{"formula": "15R-SiC", "xc": "r2SCAN", "thermal expansion at 300 K (a) [ppm/K]": 2.4, "thermal expansion at 300 K (b) [ppm/K]": 2.4, "thermal expansion at 300 K (c) [ppm/K]": 2.5, "experiment": "SiC (6H, P63mc): linear thermal expansion coefficient 4.2 10⁻⁶/K (in the basal plane, 273 to 696 K); SiC (α, hexagonal, P63mc): linear thermal expansion coefficient 4.8 10⁻⁶/K (single crystal, along c, 293 to 1073 K)"}
{"formula": "TaIr2Zn", "sg": "Pmmm", "xc": "r2SCAN", "field gradient Vzz (Ta) [×10²¹ V/m²]": 8.31, "quadrupole coupling size (Ta) [MHz]": 637, "highest NQR line (Ta) [MHz]": 136, "field gradient Vzz (Zn) [×10²¹ V/m²]": 1.94, "field gradient's asymmetry (Zn)": 0.18}
{"formula": "Y6AsP3S2", "sg": "C2/m", "xc": "r2SCAN", "shear modulus [GPa]": 62.9, "Young's modulus [GPa]": 153, "Poisson ratio": 0.22, "density [g/cm³]": 4.68, "hydrostatic bulk modulus [GPa]": 90.8, "universal anisotropy index": 0.49}
{"formula": "strontium uranium sulfide SrU₂S₅", "sg": "No. 14", "xc": "r2SCAN", "effective density of valence states at 300 K [per cm³]": 3.2e+20, "distance to the next valence band of its spin [eV]": 0.00, "distance to the valence top of the other spin [eV]": 0.90}
{"formula": "LuTa7O19", "sg": "P-6c2", "xc": "r2SCAN", "shear modulus [GPa]": 60, "Young's modulus [GPa]": 163}
{"formula": "BaZnGeO₄", "sg": "No. 173", "xc": "r2SCAN", "electrons per atom (filled shells, Ge 4p)": 1.0, "band centre from the valence band top (filled shells, Ge 4p) [eV]": -3.50, "electrons per atom (filled shells, O 2p)": 5.2, "band centre from the valence band top (filled shells, O 2p) [eV]": -1.90}
{"formula": "gold indium arsenide AuInAs₂", "sg": "No. 10", "xc": "r2SCAN", "plasma frequency [eV]": 5.60, "rms Fermi velocity [×10⁵ m/s]": 8.50, "resistivity times mean free path [×10⁻¹⁶ Ω m²]": 14.5, "lowest plasma frequency [eV]": 3.92, "highest plasma frequency [eV]": 6.59, "resistivity times mean free path along best axis [×10⁻¹⁶ Ω m²]": 11.1}
{"formula": "BiTaO4", "sg": "Pnna", "case": "electrons", "xc": "HSE06 + spin-orbit coupling", "Seebeck coefficient at 300 K (doping 1e+18 per cm³) [μV/K]": -582, "Seebeck coefficient at 300 K (doping 1e+19 per cm³) [μV/K]": -384, "Seebeck coefficient at 300 K (doping 1e+20 per cm³) [μV/K]": -198, "Seebeck coefficient at 300 K (doping 1e+21 per cm³) [μV/K]": -70}
{"formula": "strontium gallium niobium oxide Sr₂GaNbO₆", "sg": "No. 87", "case": "vacancy on the oxygen sublattice (V_O), 4e Wyckoff site, (x, y, z) = (0, 0, 0.25)", "xc": "r2SCAN with HSE06 band edges", "remark": "further charges may be stable", "unpaired electrons (charge +2)": 0.00, "unpaired electrons (charge 0)": 0.00, "unpaired electrons (charge -1)": 1, "unpaired electrons (charge -2)": 2}
{"formula": "La₃PSe₂", "sg": "No. 71", "xc": "HSE06", "calculated band gap [eV]": 0.00}
{"formula": "Bi₂Ti₄O₁₁ (201)/PbS (110) interface", "xc": "r2SCAN+rVV10", "work of separation [J/m²]": 0.472, "shortest distance across [Å]": 2.39, "interface dipole [eV]": 0.479}
{"formula": "aluminum nitride AlN", "case": "calcium–carbon defect pair (Ca_Al–C_N)", "xc": "HSE06", "binding energy (positive if they attract) (Fermi level at mid-gap) [eV]": -0.40, "binding energy (positive if they attract) (Fermi level at the conduction band's bottom) [eV]": -0.89, "binding energy (positive if they attract) (between neutral defects) [eV]": 1.06}